Within HISS, neutral Vac_P in Al5N4P (I-4m2, No. 119) (50-atom supercell) is found to have an electronic DOS in a window of about ±0.4 eV centered on the Fermi energy of 0.113 states/eV per atom.
Within DFT (r2SCAN), YCrPt6 (P4/mmm, No. 123) is found to have a heat of formation of -0.66 eV per atom.
Au3Sn2Ge2 (C2/m, No. 12) was studied in DFT (r2SCAN), where its DOS(EF) (with SOC) equals 0.32 per eV per atom.
La2ScHfAs4 (P2/m, No. 10) was studied in DFT (r2SCAN), where its main component Vzz of the EFG tensor at Sc equals 0.40 ×10²¹ V/m², its η of the EFG at Sc equals 0.71, its magnitude of the Sc quadrupole coupling constant equals 2.14 MHz, its maximum scandium nuclear quadrupole resonance (NQR) frequency equals 0.434 MHz, its main component Vzz of the EFG tensor at Hf equals 2.82 ×10²¹ V/m² and its η of the EFG at Hf equals 0.79.
CsMn(PO4)2 (C2/m, No. 12) was studied in hybrid DFT (HSE06), where its calculated band gap Eg equals 0.29 eV.
Within DFT (r2SCAN), TlCr2RhO8 (P-3m1, No. 164) is found to have an in-plane (ab) hole effective mass of 1.3 m0.
Within r²SCAN+rVV10, BaSr2Al2As4 (C2/m, No. 12) is found to have an elastic tensor component C44 of 22.0 GPa, an elastic tensor component C55 of 23.7 GPa, an elastic tensor component C66 of 27.6 GPa, an elastic tensor component C15 of -1.0 GPa, an elastic tensor component C25 of -3.3 GPa and an elastic tensor component C35 of 9.9 GPa.
Co2Al (Cmmm, No. 65) was studied in optB88-vdW, where its calculated band gap Eg equals 0.00 eV.